r²SCAN+U+rVV10 predicts that Sr2CuO2Br2 (space group I4/mmm) has a site-resolved spin magnetic moment of Cu of 0.58 μ_B.